First-principles data

BiNi$_{7}$S$_{16}$ (R$\bar{3}$, rhombohedral) was studied in r²SCAN, harmonic, at constant volume, where its harmonic vibrational heat capacity at 298 K calculated with r2SCAN equals 535 J/(mol K).
ordered In$_{0.75}$Ga$_{0.25}$N (Cm, monoclinic) was studied in r²SCAN, harmonic, at constant volume, where its harmonic vibrational heat capacity at 298 K calculated with r2SCAN equals 38.0 J/(mol K).
Within r²SCAN, harmonic, at constant volume, ThNi2Ir3 (P6/mmm) is found to have a harmonic vibrational heat capacity at 298 K calculated with r2SCAN of 142.2 J/(mol K).
Ag2HgGeTeS3 (Cm) was studied in r²SCAN+rVV10, harmonic, at constant volume, where its harmonic vibrational heat capacity at 298 K calculated with r2SCAN equals 186.4 J/(mol K).
Sc$_{3}$AlO$_{6}$ (R$\bar{3}$, rhombohedral) was studied in r²SCAN, harmonic, at constant volume, where its harmonic vibrational heat capacity at 298 K calculated with r2SCAN equals 180 J/(mol K).
ZnSiAsP (I212121) was studied in r²SCAN, harmonic, at constant volume, where its harmonic vibrational heat capacity at 298 K calculated with r2SCAN equals 86.4 J/(mol K).
CuCd$_{26}$Se$_{26}$I (F$\bar{4}$3m, cubic) (element: I) was studied in r²SCAN, harmonic, at constant volume, where its harmonic vibrational heat capacity at 298 K calculated with r2SCAN equals 1301 J/(mol K).
Within r²SCAN, harmonic, at constant volume, Ni$_{4}$BeSi (P4/mmm, tetragonal) is found to have a harmonic vibrational heat capacity at 298 K calculated with r2SCAN of 127.8 J/(mol K).
Within r²SCAN, harmonic, at constant volume, ScCdIn$_{2}$ (P4/mmm, tetragonal) is found to have a harmonic vibrational heat capacity at 298 K calculated with r2SCAN of 96.8 J/(mol K).
NaBaAlWO$_{6}$ (P4/nmm, tetragonal) was studied in r²SCAN, harmonic, at constant volume, where its harmonic vibrational heat capacity at 298 K calculated with r2SCAN equals 192 J/(mol K).
Within r²SCAN, harmonic, at constant volume, LaCuSi (P6$_{3}$/mmc, hexagonal) is found to have a harmonic vibrational heat capacity at 298 K calculated with r2SCAN of 70.5 J/(mol K).
Within r²SCAN, harmonic, at constant volume, Zr$_{2}$Sn (P6$_{3}$/mmc, hexagonal) is found to have a harmonic vibrational heat capacity at 298 K calculated with r2SCAN of 71.4 J/(mol K).